First-principles data

| Formula | Space group | Case | Theory | Remark | Result |
|---|---|---|---|---|---|
| amorphous Sb23Ge9In5Se63 | - | - | r2SCAN+rVV10 | a learned potential made the glass; this method failed its lab check; its conductivities tend to be low | harmonic (Allen-Feldman) thermal conductivity at 100 K 0.142 W/(m K); harmonic (Allen-Feldman) thermal conductivity at 150 K 0.151 W/(m K); harmonic (Allen-Feldman) thermal conductivity at 200 K 0.155 W/(m K); harmonic (Allen-Feldman) thermal conductivity at 250 K 0.157 W/(m K); harmonic (Allen-Feldman) thermal conductivity at 400 K 0.159 W/(m K); harmonic (Allen-Feldman) thermal conductivity at 500 K 0.160 W/(m K) |
| HfCa₆S₈ | Fm-3m, No. 225 | - | hybrid DFT (HSE06) | - | calculated min. direct gap 3.30 eV; calculated Eg^SOC 3.22 eV; ρ 3.10 g/cm3; ΔE vs. competing phases -8 meV/atom |
| P6₃/mmc InSe (0001) covered by Fm-3m Fe₃Si (111) | - | - | r2SCAN+rVV10 | this method failed a lab check: work of separation | work of separation W_sep 1.88 J/m² |
| BaIr4In12 | Im-3m | - | DFT (r2SCAN) | - | N(EF) with SOC 0.50 per eV per atom |
| ZnLaSi₂ | P2₁/m, No. 11 | +1.5% uniaxial strain along [100], other dimensions held | AM05 | - | mean density of states in a window of roughly ±0.2 eV centred on EF 0.368 states/eV per atom |
| SnMn₄O₈ | C2/m, No. 12 | point defect Va_{Mn}⁰ (4-fold site), 26-atom cell | SCAN | not the ground state | net magnetic moment of the simulation cell (spin only) 25 Bohr magnetons; maximum spin magnetic moment on a single atom 4.002 Bohr magnetons |
| R-3m Al₄C₃ (0001)/Pna2₁ MgGeN₂ (010) heterojunction | - | - | r2SCAN+rVV10 with HSE06 band edges | - | VBM of Al₄C₃ relative to MgGeN₂ 1.58 eV; CBM of Al₄C₃ relative to MgGeN₂ -0.44 eV |
| SrGaAlSe4 | P4/nbm | - | r2SCAN+rVV10 | - | atomic volume 26 Å^3/atom |
| NiTiTa₂ | P4mm, No. 99 | - | DFT (PBEsol) | - | lowest optical phonon frequency at Γ (imaginary shown as negative) 83.58 cm⁻¹ |
| PbVO3 | P21/m | no spin | DFT (PBEsol) | - | total energy referenced to the ferromagnetically initialised calculation 144.7 meV per V atom |
| Pd₈MnGe₂ | Cm, No. 8 | - | DFT (r2SCAN) | - | largest local spin moment inside an integration sphere 4.17 Bohr magnetons |
| Ag2CdSnTe4 | I-42m | electrons | r2SCAN with spin–orbit coupling | The undoped crystal's own electrons and holes change the coefficient by 10 μV/K or more up to 10¹⁸ per cm³ at 300 K, up to 10¹⁹ at 600 K and up to 10¹⁹ at 900 K, and the second set's often at heavier doping and lower temperature too. Those values hang on the gap, and on giving electrons and holes the same relaxation time. r2SCAN usually makes a gap too narrow. HSE06 gives these bands a gap of 0.38 eV | Seebeck coefficient at 600 K and a carrier concentration of 1e+18 cm⁻³ -105 μV/K; Seebeck coefficient at 600 K and a carrier concentration of 1e+19 cm⁻³ -167 μV/K; Seebeck coefficient at 600 K and a carrier concentration of 1e+20 cm⁻³ -112 μV/K |
| P4/nmm WO3(001) on R-3m SrCN2(01-12) | - | - | r2SCAN+rVV10 | - | work of separation W_sep 0.460 J/m²; minimum distance across the interface d_min 2.44 angstrom; interface dipole potential 1.55 eV |
| Pt₂CuF₁₂ | P-1, No. 2 | - | r2SCAN+rVV10 | - | N(EF) with SOC 0.53 per eV per atom; cohesive energy with SOC 3.25 eV atom⁻¹ |
| Ga₅InAg₆ | C2/m, No. 12 | - | DFT (r2SCAN) | - | ΔEf 0.0 eV atom⁻¹ |
| Ba₄TeS₃ | Cmmm, No. 65 | - | r2SCAN+rVV10 | - | atomic volume 35 Å^3/atom |